Simulation summary

| Formula | Space group | Theory | Result |
|---|---|---|---|
| Al$_3$Zn$_2$La$_2$ | #12 | r²SCAN | elastic modulus c$_{46}$ -10.5 GPa |
| SrYPt4Si4 | P4mm | r²SCAN | elastic modulus c$_{11}$ 220 GPa; elastic modulus c$_{12}$ 80.8 GPa; elastic modulus c$_{13}$ 118 GPa; elastic modulus c$_{33}$ 209 GPa; elastic modulus c$_{44}$ 67.7 GPa; elastic modulus c$_{66}$ 15.2 GPa |
| Sn2MoF8 | P-1 | r²SCAN+U+rVV10 | elastic modulus c$_{44}$ 22.7 GPa; elastic modulus c$_{55}$ 14.4 GPa; elastic modulus c$_{66}$ 13.2 GPa; elastic modulus c$_{14}$ -1.9 GPa; elastic modulus c$_{15}$ 6.0 GPa; elastic modulus c$_{16}$ 1.6 GPa |
| Bi$_2$LaRb$_3$S$_6$ | #12 | r²SCAN+rVV10 | elastic modulus c$_{11}$ 80.7 GPa; elastic modulus c$_{12}$ 24.9 GPa; elastic modulus c$_{13}$ 28.3 GPa; elastic modulus c$_{22}$ 80.9 GPa; elastic modulus c$_{23}$ 28.5 GPa; elastic modulus c$_{33}$ 68.2 GPa |
| CoSrLiF$_6$ | #14 | r²SCAN+U | elastic modulus c$_{44}$ 29.7 GPa; elastic modulus c$_{55}$ 39.8 GPa; elastic modulus c$_{66}$ 28.0 GPa; elastic modulus c$_{15}$ 13.8 GPa; elastic modulus c$_{25}$ -10.3 GPa; elastic modulus c$_{35}$ 1.1 GPa |
| ZrAg$_4$S$_4$ | #121 | r²SCAN | elastic modulus c$_{11}$ 87.2 GPa; elastic modulus c$_{12}$ 42.2 GPa; elastic modulus c$_{13}$ 38.0 GPa; elastic modulus c$_{33}$ 44.8 GPa; elastic modulus c$_{44}$ 9.2 GPa; elastic modulus c$_{66}$ 29.1 GPa |
| Y$_2$LaCaTe$_4$ | #10 | r²SCAN+rVV10 | elastic modulus c$_{44}$ 50.6 GPa; elastic modulus c$_{55}$ 49.5 GPa; elastic modulus c$_{66}$ 33.1 GPa; elastic modulus c$_{15}$ -23.2 GPa; elastic modulus c$_{25}$ 25.1 GPa; elastic modulus c$_{35}$ 0.2 GPa |
| La$_4$Sb$_2$AsSe | #10 | r²SCAN+rVV10 | elastic modulus c$_{11}$ 112 GPa; elastic modulus c$_{12}$ 34.2 GPa; elastic modulus c$_{13}$ 49.0 GPa; elastic modulus c$_{22}$ 112 GPa; elastic modulus c$_{23}$ 48.7 GPa; elastic modulus c$_{33}$ 96.6 GPa |
| Ag$_3$Pd$_2$Mg$_4$ | #164 | r²SCAN | elastic modulus c$_{11}$ 143 GPa; elastic modulus c$_{12}$ 69.8 GPa; elastic modulus c$_{13}$ 48.2 GPa; elastic modulus c$_{33}$ 154 GPa; elastic modulus c$_{44}$ 23.8 GPa; elastic modulus c$_{14}$ -25.9 GPa |
| Zn$_2$Rh$_6$B | #225 | r²SCAN | elastic modulus c$_{11}$ 302 GPa; elastic modulus c$_{12}$ 184 GPa; elastic modulus c$_{44}$ 88.9 GPa |
| La2ZnPdO6 | P21/c | r²SCAN | elastic modulus c$_{46}$ -4.8 GPa |
| Y6PtAs2Se3 | C2/m | r²SCAN | elastic modulus c$_{44}$ 67.9 GPa; elastic modulus c$_{55}$ 36.0 GPa; elastic modulus c$_{66}$ 34.9 GPa; elastic modulus c$_{15}$ 11.4 GPa; elastic modulus c$_{25}$ -7.7 GPa; elastic modulus c$_{35}$ -6.4 GPa |